DFT results

| Crystal | Symmetry | System | Theory | Remark | Result |
|---|---|---|---|---|---|
| Cu₄Er₄K₂S₉ | C2/m, No. 12 | - | DFT-r2SCAN | - | formation energy -1.7 eV per atom |
| HfNbSi₂Y₂ | P4̄m2, No. 115 | on the lattice of Y2TaNbSi2 | r²SCAN+D3(BJ)-ATM | - | theoretical band gap E_g 0.0 eV |
| sodium dimolybdate | Cmce, No. 64 | - | DFT-HSE06 | - | theoretical band gap E_g 4.6 eV |
| AgAuF₆ | R3̄, No. 148 | mobile electrons | HSE06 + SOC | - | Seebeck coefficient S at T = 600 K and doping concentration 1e+18 cm⁻³ -750 uV/K; Seebeck coefficient S at T = 600 K and doping concentration 1e+19 cm⁻³ -552 uV/K; Seebeck coefficient S at T = 600 K and doping concentration 1e+20 cm⁻³ -354 uV/K; Seebeck coefficient S at T = 600 K and doping concentration 1e+21 cm⁻³ -164 uV/K |
| AcI₆In₂Rb | R3, No. 146 | - | r²SCAN+rVV10 | - | theoretical minimum direct band gap 2.99 eV; theoretical fundamental gap including spin–orbit effects 2.69 eV |
| Ti6VTe2 | P-62m | - | DFT-r2SCAN | - | real part of the dielectric constant at a wavelength of 633 nm 0.53; imaginary part of the dielectric function at 633 nm 22 |
| Cl₆YYb | C2, No. 5 | - | DFT-HSE06 | - | theoretical band gap E_g 3.5 eV |
| BiMgO₅V | P2₁/c, No. 14 | - | r²SCAN shifted to the HSE06 gap | - | long-wavelength refractive index 2.08; electronic contribution to the dielectric constant 4.32; n at 589 nm 2.14; long-wavelength birefringence 0.083; birefringence Δn at 589 nm 0.099; Abbe no. 22 |
| Ag₂CoSn | P6₃/mmc, No. 194 | - | DFT-r2SCAN | doubtful | average volume per atom 18 Å³/atom |
| Zr4GaC2P | P-6m2 | - | DFT-r2SCAN | - | real part of the dielectric constant at a wavelength of 633 nm 7.2; imaginary part of the dielectric function at 633 nm 14 |
| CdSnAsP | I212121 | holes | r²SCAN + SOC | The undoped crystal's own electrons and holes change the coefficient by 10 μV/K or more up to 10¹⁸ per cm³ at 600 K and up to 10¹⁹ at 900 K, and the second set's often at heavier doping and lower temperature too. Those values, of which some even have their sign reversed, hang on the gap, and on giving electrons and holes the same relaxation time. r2SCAN usually makes a gap too narrow. HSE06 gives these bands a gap of 0.75 eV | Seebeck coefficient S at room temperature and doping concentration 1e+18 cm⁻³ 428 uV/K; Seebeck coefficient S at room temperature and doping concentration 1e+19 cm⁻³ 251 uV/K; Seebeck coefficient S at room temperature and doping concentration 1e+20 cm⁻³ 118 uV/K; Seebeck coefficient S at room temperature and doping concentration 1e+21 cm⁻³ 46 uV/K |
| F₅InZn | C2/c, No. 15 | - | DFT-r2SCAN | - | energy above hull (E_hull) 33 meV atom⁻¹; atomisation energy per atom 3.86 eV per atom; density 4.84 g/cm3 |
| BCl₅Sc₂Y₂ | C2/m, No. 12 | - | DFT-r2SCAN | - | hyperbolic bandwidth 0.67 eV; average interband ε₂ between 800 and 2500 nm 1.5 |
| CrO₆TeY | P3̄1c, No. 163 | (101̄2) surface plane | r²SCAN+U | - | E_vac − E_VBM 5.3 eV |
| AgHgSe₃Tl | Cm, No. 8 | (201̄) surface plane | r²SCAN+rVV10 | - | surface energy 0.4 J m⁻² |
| sillenite-type Bi₁₂GeO₂₀ | - | point defect Geᵢ, in the growth that favours it most | r²SCAN with HSE06 band edges | - | energy of defect formation with the Fermi level at the gap centre 1.75 eV |